First-principles data

crystal	symmetry	system	theory	band gap of the bands used, in HSE06 with spin-orbit coupling [eV]
molybdenum sulfide selenide	P-3m1	temperature: 300, bands: hse06, carriers: holes, doping: 19	r2SCAN's bands fitted to HSE06's (with spin-orbit coupling)	1.00
wolframite indium tantalate	P2/c	temperature: 300, bands: hse06, carriers: holes, doping: 19	r2SCAN's bands fitted to HSE06's (with spin-orbit coupling)	5.33
CuSiPS	Pca2$_1$	temperature: 300, bands: hse06, carriers: holes, doping: 19	r2SCAN's bands fitted to HSE06's (with spin-orbit coupling)	1.86